First-principles data

orthorhombic Mg3Sb2O8 (Cmce) by r2SCAN => cell volume V (Z = 4) 618.0 Å³
orthorhombic Hf2CrMoN2 (Amm2) by PBEsol => volume of the unit cell 154.2 Å³, number of atoms in the cell 12
orthorhombic Cu2ZnSiS4 by r2SCAN => unit cell volume (Z = 2) 286.6 Å³
orthorhombic Ti3C (Cmcm) by HSE06 => volume of the unit cell 210.9 Å³, number of formula units Z 4, volume per atom 13.18 Å³
cubic Hf3ZrC4 (Pm-3m) by HSE06 => volume of the unit cell 100.8 Å³, number of atoms in the cell 8, volume per atom 12.60 Å³
triclinic Nb2VFe3Ir3Ni3 (P-1) by r2SCAN (remark: doubtful) => volume of the conventional unit cell (12 atoms) 157.3 Å³
tetragonal Zr2Si2SbSe (P4/nmm) by r2SCAN => cell volume 233.2 Å³, number of formula units Z 2
SnSi7 (R3) by GFN1-xTB (tight binding) => unit cell volume (hexagonal axes) 493.0 Å³, number of formula units Z 3, volume per atom 20.54 Å³
AlBN2 (Pmm2) by rev-vdW-DF2 => unit cell volume 188.4 Å³, number of formula units Z 4
monoclinic Ir2Ni2SiGe3 (Pm) by PBEsol => cell volume V 111.7 Å³, number of formula units Z 1
tetragonal Li3SbO4 (I4/mmm) by PBEsol => cell volume V (Z = 2) 146.7 Å³
orthorhombic Y6AsS4 (Cmcm) by PBEsol => volume of the unit cell 955.9 Å³, number of atoms in the cell 44, volume per atom 21.73 Å³
orthorhombic VW (Amm2) by SevenNet-0 (machine-learned potential) => volume of the unit cell 238.6 Å³, number of atoms in the cell 16
LiSr2AlSi2 (Pmc21) by r2SCAN => unit cell volume (12 atoms) 283.2 Å³
BaMgS2O8 (R-3) by LDA => unit cell volume (hexagonal axes) 423.3 Å³, number of formula units Z 3
monoclinic Au3Sn2Bi2 (C2/m) by PET-MAD-S 1.6 (machine-learned potential) => unit cell volume 359.7 Å³, number of formula units Z 2